First-principles data

trigonal K3H2I in P-3m1
functional: r²SCAN shifted to the HSE06 gap + SOC
direct optical absorption onset E_onset at 1 μm⁻¹: 4.54 eV
calculated absorption onset relative to the band gap: 0.34 eV
direct optical absorption onset E_onset at 10 μm⁻¹: 4.73 eV
589 nm absorption coefficient due to k-conserving transitions: 0.00 per μm
ideal solar cell efficiency for a 0.5 μm thick absorber with direct absorption only: 0.0 %

LiAgBr2 in P3m1
functional: r²SCAN+rVV10 shifted to the HSE06 gap
direct optical absorption onset E_onset at 1 μm⁻¹: 3.48 eV
calculated absorption onset relative to the band gap: 0.04 eV
direct optical absorption onset E_onset at 10 μm⁻¹: 5.63 eV
589 nm absorption coefficient due to k-conserving transitions: 0.00 per μm
ideal solar cell efficiency for a 0.5 μm thick absorber with direct absorption only: 1.3 %